DFT results

Compound & Symmetry & System & Method & Remark & Result & lab value \\
\hline
Rb3V5O14 & P31m & at 300 K & r²SCAN & - & cutoff frequency for 90% of the phonon heat transport 513 cm^-1 & - \\
Ca$_7$Cu$_{16}$CoO$_{32}$ & P1, no. 1 & - & r2SCAN+U & - & formation energy from the elements -1.38 eV atom⁻¹ & - \\
NaAlSi & P4/nmm, no. 129 & electrons & HSE06 with spin–orbit coupling & - & thermopower at 900 K for a doping level of 1e+18 cm⁻³ 57 μV/K; thermopower at 900 K for a doping level of 1e+19 cm⁻³ 56 μV/K; thermopower at 900 K for a doping level of 1e+20 cm⁻³ 46 μV/K; thermopower at 900 K for a doping level of 1e+21 cm⁻³ -60 μV/K & - \\
CsTlWBr6 & P-31c & - & r2SCAN+U+rVV10 & - & formation energy from the elements -0.96 eV atom⁻¹ & - \\
CuAl2Cl8 & P21/c & - & r2SCAN+U+rVV10 & - & E$_{hull}$ 33 meV atom⁻¹; D$_{calc}$ 2.39 g cm⁻³ & - \\
TiSi$_2$ (001) (Cmcm) grown on AgAlSe$_2$ (110) & - & - & r2SCAN+rVV10 & this method failed a lab check: work of separation & ideal work of separation 0.88 J/m² & - \\
Cr$_3$Ni & Pm$\bar{3}$n, no. 223 & - & GGA-PBEsol & - & mean atomic volume 10.9 Å3/atom & - \\
BaZnCd & C2/m, no. 12 & - & r2SCAN+SOC & - & average DOS within approximately ±0.2 eV of the Fermi level 0.578 states/eV per atom & - \\
CuGaO$_2$ (01$\bar{1}$2) grown on hexagonal BN (0001) & - & - & r2SCAN+rVV10 & - & ideal work of separation 0.41 J/m²; shortest distance across the interface 2.78 Å; interface dipole Δ 0.33 eV & - \\
C$_{16}$H$_{19}$BrO$_2$S & P$\bar{1}$, no. 2 & - & r2SCAN+rVV10 & - & mean atomic volume 9.4 Å3/atom & - \\
Ni4Sb3As & P-6m2 & - & r²SCAN & - & unscreened Drude plasma energy 5.88 eV; smallest principal Drude plasma energy ħω_p 4.88 eV; lowest volume plasmon energy E$_p$ 17.71 eV; plasmonic figure of merit −ε′/ε″ at 633 nm 0.58; α$_s$ (opaque sample) 35 %; visible light transmission (VLT) through a 10 nm film 34 % & - \\
Dy2Mn12P7 & P-6 & - & r²SCAN & - & modulus of rigidity (G) 78.0 GPa; Young's modulus 181 GPa; Poisson's coefficient ν 0.16; D$_{calc}$ 6.75 g cm⁻³; bulk modulus 88.8 GPa; elastic anisotropy index Aᵁ 0.06 & - \\
SrBiO$_3$ & R3, no. 146 & - & r²SCAN & - & 1D u$_{rms}$(Sr) at 298 K 0.094 Å; 1D u$_{rms}$(Bi) at 298 K 0.078 Å; 1D u$_{rms}$(O) at 298 K 0.109 Å & - \\
MgSc$_2$S$_4$ (110) grown on polar orthorhombic ZrO$_2$ (110) & - & - & r2SCAN+rVV10 & - & ideal work of separation 1.34 J/m²; shortest distance across the interface 2.06 Å; interface dipole Δ 1.59 eV & - \\
Pnma Ca2Sn(100) on Fm-3m CaO(100) & - & - & r2SCAN+rVV10 & - & ideal work of separation 0.778 J/m²; shortest distance across the interface 2.31 Å; interface dipole Δ 1.21 eV & - \\
Na$_3$SbTeSe$_3$(02$\bar{2}$1) surface & R3m, no. 160 & - & r2SCAN+rVV10 & - & surface energy 0.33 J/m² & - \\
CuNi$_9$O$_{10}$ & P$\bar{1}$, no. 2 & - & r2SCAN+U & - & modulus of rigidity (G) 94.8 GPa; Young's modulus 247 GPa; Poisson's coefficient ν 0.30; D$_{calc}$ 6.80 g cm⁻³; bulk modulus 208 GPa; elastic anisotropy index Aᵁ 0.14 & - \\
BaSrBi6 & Cm & interstitial H & r2SCAN+rVV10 & in a cell of 8 atoms & binding energy of a single interstitial H atom -0.64 eV; ΔV$_{rel}$(H_i) 4.2 Å^3 & - \\
Zn$_4$V$_2$O$_9$ & P2$_1$, no. 4 & H in an interstitial position & r2SCAN with HSE06 band edges & - & unpaired-spin count for q = +1 0.00; unpaired-spin count for q = 0 1 & - \\
SrCdGe & Pnma, no. 62 & - & HSE06 with spin–orbit coupling & - & intrinsic carrier concentration at 300 K 8.3e+19 cm^-3; intrinsic carrier concentration at 600 K 1.2e+20 cm^-3; intrinsic carrier concentration at 900 K 1.7e+20 cm^-3 & - \\
BaCo2N2 & I4/mcm & - & r²SCAN & - & modulus of rigidity (G) 30.2 GPa; Young's modulus 81.4 GPa; Poisson's coefficient ν 0.35; D$_{calc}$ 5.73 g cm⁻³; bulk modulus 76.4 GPa & - \\
Sc$_4$Zn$_3$Al & R$\bar{3}$m, no. 166 & neutral Sc antisite on the Zn site (site 1 of 2), 32-atom cell & vdW-DF3-opt1 & - & average DOS within approximately ±0.4 eV of the Fermi level 0.962 states/eV per atom & - \\
H$_{14}$NaO$_{24}$P$_8$Sc$_3$ & P$\bar{1}$ & - & r2SCAN shifted to the HSE06 gap & - & refractive index for 589 nm light polarised at an angle of 7° to the a-axis 1.57; RI at 589 nm (close to the ab-plane normal) 1.60; refractive index for 589 nm light polarised at an angle of 9° to the b-axis 1.62 & - \\
ordered GaAs$_{0.25}$P$_{0.75}$ & P$\bar{4}$3m, no. 215 & electrons & HSE06 with spin–orbit coupling & - & thermopower at 600 K for a doping level of 1e+18 cm⁻³ -469 μV/K; thermopower at 600 K for a doping level of 1e+19 cm⁻³ -280 μV/K; thermopower at 600 K for a doping level of 1e+20 cm⁻³ -152 μV/K; thermopower at 600 K for a doping level of 1e+21 cm⁻³ -109 μV/K & - \\
UO$_2$Br$_2$·3H$_2$O & P2$_1$/c, no. 14 & - & r2SCAN+rVV10 & - & E$_{hull}$ 0.0 meV atom⁻¹; E$_{coh}$ 4.21 eV atom⁻¹; D$_{calc}$ 4.13 g cm⁻³; SOC-corrected formation energy -1.558 eV atom⁻¹ & UO2Br2(H2O)3 (phase not stated): formation enthalpy = -2058 kJ/mol (298.15 K, solution calorimetry) \\
YTe2 & P4/nmm & - & r²SCAN & - & formation energy from the elements -1.34 eV atom⁻¹ & - \\
Cs$_2$Rb$_2$BeAsP & R3m, no. 160 & +0.75% biaxial strain in the (0001) plane & r2SCAN+D3(BJ)-ATM & - & lowest zone-center optical phonon frequency (negative if imaginary) 31.79 cm^-1; mean clamped-ion dielectric constant 4.365; mean long-wavelength refractive index 2.089 & - \\
InGa$_2$Sb$_3$ & Cc, no. 9 & C substitutional on Sb, site 4a at 0.37 0.41 0.11, in the growth that favours it most & r2SCAN+rVV10 with HSE06 band edges & - & defect formation energy with E$_F$ halfway between the VBM and CBM 2.10 eV & - \\
amorphous Sb21Ge16Se40S23 & - & - & r2SCAN+rVV10 & a learned potential made the glass & material density 4.27 g cm⁻³ & - \\
Ga$_2$Al$_3$P$_2$Sb$_3$ & R3m, no. 160 & - & PET-MAD-S 1.6 (machine-learned potential) & - & formation energy from the elements -0.34 eV atom⁻¹ & - \\
CmTaO$_4$ & C2/c, no. 15 & - & r²SCAN & - & magnitude of the Cm spin magnetic moment with spin-orbit coupling 6.26 μB & - \\
Na$_2$BiPuS$_4$ & P2/m, no. 10 & - & r2SCAN shifted to the HSE06 gap & - & long-wavelength refractive index 2.44; optical permittivity ε$_{opt}$ 5.95; n at 589 nm 2.58; static electronic birefringence 0.210; birefringence (λ = 589 nm) 0.268; photon energy at which the direct absorption coefficient reaches 1 μm⁻¹ 2.84 eV & - \\